Computed values

When Hf₂NiGa [P4/mmm, no. 123] is calculated with DFT-PBEsol, the elastic constant C13 is 118.6 GPa, the elastic constant C33 is 194.0 GPa, the elastic constant C44 is 57.60 GPa, the Drude plasma energy (mean over directions) is 4.447 eV, the Drude plasma energy (in the basal plane) is 4.379 eV and the Drude plasma energy (along c) is 4.582 eV.
We ran DFT-PBEsol on RbZnP [P6̄m2, no. 187] and found that its elastic constant C13 is 9.12 GPa, its elastic constant C33 is 58.70 GPa, its elastic constant C44 is 16.07 GPa, its Poisson's ratio (Hill average) is 0.224, its longitudinal speed of sound in a polycrystal is 4.381 km/s and its transverse speed of sound in a polycrystal is 2.615 km/s.
When TiIn₃ [I4/mmm, no. 139] is calculated with hybrid DFT (HSE06), the elastic constant C13 is 43.76 GPa, the elastic constant C33 is 142.2 GPa, the elastic constant C44 is 42.35 GPa, the Poisson's ratio (Hill average) is 0.267, the longitudinal speed of sound in a polycrystal is 4.321 km/s and the transverse speed of sound in a polycrystal is 2.436 km/s.
We ran DFT-PBEsol on NiAgCu3 [R3m] and found that its elastic constant C13 is 104.1 GPa, its elastic constant C33 is 271.6 GPa, its elastic constant C44 is 48.49 GPa, its largest spin moment on one atom is 0.203 μB, its Poisson's ratio (Hill average) is 0.343 and its longitudinal speed of sound in a polycrystal is 5.001 km/s.
We ran optB88-vdW on HfTeH₂ [R3m, no. 160] and found that its elastic constant C13 is 34.29 GPa, its elastic constant C33 is 195.6 GPa, its elastic constant C44 is 43.01 GPa, its Poisson's ratio (Hill average) is 0.234, its longitudinal speed of sound in a polycrystal is 4.343 km/s and its transverse speed of sound in a polycrystal is 2.560 km/s.
We ran DFT (LDA) on GaSbTeO₆ [P312, no. 149] (remark: doubtful: it relaxed to a cell whose proportions differ from the given one's by over 8%) and found that its elastic constant C13 is 33.68 GPa, its elastic constant C33 is 39.19 GPa, its elastic constant C44 is 16.19 GPa, its Poisson's ratio (Hill average) is 0.312, its longitudinal speed of sound in a polycrystal is 4.325 km/s and its transverse speed of sound in a polycrystal is 2.258 km/s.
When YPt₂Li [I4/mmm, no. 139] is calculated with DFT-PBEsol, the elastic constant C13 is 109.2 GPa, the elastic constant C33 is 169.8 GPa, the elastic constant C44 is 41.73 GPa, the Drude plasma energy (mean over directions) is 5.582 eV, the Drude plasma energy (in the basal plane) is 5.882 eV and the Drude plasma energy (along c) is 4.928 eV.
When NbW₃ [P4/mmm, no. 123] is calculated with HISS, the elastic constant C13 is 192.1 GPa, the elastic constant C33 is 528.8 GPa, the elastic constant C44 is 109.6 GPa, the Poisson's ratio (Hill average) is 0.314, the longitudinal speed of sound in a polycrystal is 5.372 km/s and the transverse speed of sound in a polycrystal is 2.797 km/s.